DFT results

Task: estimate the r²SCAN result for a (01-12)-oriented surface of corundum-type indium oxide in R-3c (remark: on (01−12), next to In and O).
Answer: H2 dissociated-state energy with the fragments next to each other (r2SCAN meta-GGA) -0.76 eV